Simulation summary

## GdLiFr2At6 (Fm-3m)
r²SCAN+rVV10 results
formation energy from the elements: -1.40 eV/atom

## Si5C2Ge3 (R3m)
SOGGA results
average DOS within approximately ±0.2 eV of the Fermi level: 0.137 states/eV per atom

## Cr2Sr6Li2ON8 (P-1), free holes
HSE06 + SOC results
thermopower S with 1e+18 carriers/cm³ at 600 K: 760 μV K⁻¹
thermopower S with 1e+19 carriers/cm³ at 600 K: 562 μV K⁻¹
thermopower S with 1e+20 carriers/cm³ at 600 K: 364 μV K⁻¹
thermopower S with 1e+21 carriers/cm³ at 600 K: 168 μV K⁻¹

## TaLi6KO6 (R-3m), at 600 K
DFT (r2SCAN) results
third-order anharmonic force in classically sampled thermal configurations as a percent of the harmonic force: 29
percentage contribution of four-phonon processes to the scattering of heat-carrying phonons: 17
percentage of κ_lat carried by phonon coherences: 21

## inverse spinel dizinc stannate (Imma), electrons in the conduction band
r²SCAN + SOC results
thermopower S with 1e+18 carriers/cm³ at 900 K: -458 μV K⁻¹
thermopower S with 1e+19 carriers/cm³ at 900 K: -264 μV K⁻¹
thermopower S with 1e+20 carriers/cm³ at 900 K: -102 μV K⁻¹

## diindium sulfide (P31m)
r²SCAN+rVV10 results
average phonon frequency: 100 cm^-1
Θ_D from the first moment of the phonon DOS: 192 K
largest gap in the phonon spectrum: 0 cm^-1
ZPVE: 18.6 meV per atom
mass-specific isochoric heat capacity at 298 K: 0.279 J/g·K

## Hf2Ti3Co2Pd13 (P4/mmm)
DFT (r2SCAN) results
volume: 14.8 Å3/atom

## SiSeS (P21/c), at 600 K
r²SCAN+rVV10 results
upper cut-off frequency enclosing 50% of the integrated spectral thermal conductivity κ(ω): 44 cm^-1
upper cut-off frequency enclosing 90% of the integrated spectral thermal conductivity κ(ω): 197 cm^-1

## CdZnTe2 (P-4m2), (001) surface, ending in half a plane of Zn over Te
r²SCAN+rVV10 results
γ_surf: 0.47 J/m2

## In9Ag2La3 (Immm)
DFT (r2SCAN) results
La-5d N(E_F) per eV per La atom: 1.00
La-4f N(E_F) per eV per La atom: 0.10
Ag-4d N(E_F) per eV per Ag atom: 0.068
In-5s N(E_F) per eV per In atom: 0.068
In-5p N(E_F) per eV per In atom: 0.24

## Ru3Ta2Hf (Cmmm)
DFT (r2SCAN) results
electric field gradient (EFG) V_zz at hafnium nuclei: -3.01 ×10²¹ V/m²
asymmetry parameter η of the Hf EFG tensor: 0.32
magnitude of C_Q(Hf): 246 MHz
highest NQR transition frequency for Hf: 52.1 MHz

## NiSrRb2F6 (Fm-3m)
r²SCAN+U results
n(Rb 4p) per atom summed over filled states: 6.0
occupied Rb 4p band center relative to the valence band maximum: -8.57 eV
n(Ni 3d) per atom summed over filled states: 8.1
occupied Ni 3d band center relative to the valence band maximum: -1.30 eV
n(F 2p) per atom summed over filled states: 5.8
occupied F 2p band center relative to the valence band maximum: -2.40 eV

## Zr3Gd4O12 (P-1), at 600 K
DFT (r2SCAN) results
κ_L ∥ a (within one 100 nm grain): 2.4 W/(m K)
lattice contribution to the thermal conductivity along b within one grain of size 100 nm: 2.8 W/(m K)
c-axis lattice thermal conductivity of a single 100 nm grain: 2.3 W/(m K)

## lutetium disilicate (P43212)
DFT (r2SCAN) results
max. thickness-shear k²: 0.0 %
max. e31,f (clamped film): 0.08 C m⁻²
maximum thin-film energy harvesting figure of merit: 0.1 GPa

## Sn2AuLa5 (Pbam)
DFT (r2SCAN) results
volume: 33.2 Å3/atom

## ZnNiAgSr (R3m)
DFT (PBEsol) results
product of resistivity and electron mean free path, averaged over directions: 14.57 10⁻¹⁶ Ω m²
product of resistivity and electron mean free path in the ab plane: 11.60 10⁻¹⁶ Ω m²
out-of-plane (c-axis) ρλ product: 29.86 10⁻¹⁶ Ω m²
Poisson's ratio ν_H in the Hill approximation: 0.350
longitudinal wave speed c_L in a polycrystal: 3.632 km/s
v_t (polycrystal): 1.744 km/s

## GaAu3Zr2 (Pmm2)
DFT (r2SCAN) results
C11: 180 GPa
C12: 93.7 GPa
C13: 88.9 GPa
C22: 257 GPa
C23: 129 GPa
C33: 261 GPa

## tristrontium diphosphide (Ia-3)
r²SCAN+rVV10 results
first-neighbor distance r(Sr–P): 3.03 Å

## NaK2I3 (Immm)
r²SCAN+rVV10 results
magnitude of C_Q(Na): 0.716 MHz
highest NQR transition frequency for Na: 0.378 MHz

## SnSTe (I212121)
DFT (r2SCAN) results
volume: 35.2 Å3/atom

## CoMoNbTi (F-43m)
SCAN results
average DOS within approximately ±0.2 eV of the Fermi level: 0.528 states/eV per atom
spin polarization P close to the Fermi level: 15.00 %
largest atomic spin magnetic moment: 1.302 Bohr magnetons

## Os2NiNa3O9 (P-3m1)
r²SCAN+U results
n(Ni 3d) per atom summed over filled states: 8.1
occupied Ni 3d band center relative to the Fermi level: -3.93 eV
n(Os 5d) per atom summed over filled states: 5.0
occupied Os 5d band center relative to the Fermi level: -6.23 eV
n(O 2p) per atom summed over filled states: 4.9
occupied O 2p band center relative to the Fermi level: -4.18 eV

## V3SbO10 (P4/n)
r²SCAN+rVV10 results
calculated band gap: 1.36 eV

## hexagonal zirconium monophosphide, Al in dilute solid solution
DFT (r2SCAN) results
remark: it replaces Zr; with a chemical potential of -2.98 eV for the replaced atom
dissolution energy from the elemental solute: 0.08 eV

## ZnCuYAs2 (P3m1)
HSE06 + SOC results
intrinsic electrical conductivity divided by the relaxation time at 300 K: 0.0012 ×10¹⁸ per Ω m s
intrinsic electrical conductivity divided by the relaxation time at 600 K: 0.14 ×10¹⁸ per Ω m s
intrinsic electrical conductivity divided by the relaxation time at 900 K: 0.93 ×10¹⁸ per Ω m s

## In5AuS4Se4 (P-42m)
EV93 results
calculated band gap: 0.58 eV

## ZrCa6Se8 (Fm-3m), -2.25% biaxial strain in the (001) plane
DFT (r2SCAN) results
volume: 26.3 Å3/atom

## clinopyroxene FeCaGe2O6
r²SCAN+U results
energy above hull (E_hull): 6 meV per atom
crystal density: 4.60 g cm⁻³

## monolayer α-In2Se3 (octahedral In down) on TaN(100)
r²SCAN+rVV10 results
remark: the sheet didn't stay whole
interlayer distance: 2.55 Å
work function Φ of the contact: 3.14 eV
shift of the vacuum level caused by the 2D overlayer: 1.20 eV

## HfVCN (R3m), +1.5% uniaxial strain along [1-100], other dimensions held
PET-MAD-S 1.6 (machine-learned potential) results
total energy per atom referenced to zero strain: 3.284 meV per atom
σ_uniaxial (tensile > 0): 6.628 GPa

## tetragonal lutetium digermanate, neutral germanium vacancy, Ge-rich
DFT (r2SCAN) results
formation energy E_f: 9.38 eV

## antiperovskite Mn3CuN (Pm-3m)
DFT (r2SCAN) results
electric field gradient (EFG) V_zz at manganese nuclei: -5.70 ×10²¹ V/m²
asymmetry parameter η of the Mn EFG tensor: 0.00
magnitude of C_Q(Mn): 45.5 MHz
highest NQR transition frequency for Mn: 13.6 MHz
electric field gradient (EFG) V_zz at copper nuclei: 0.00 ×10²¹ V/m²
electric field gradient (EFG) V_zz at nitrogen nuclei: 0.00 ×10²¹ V/m²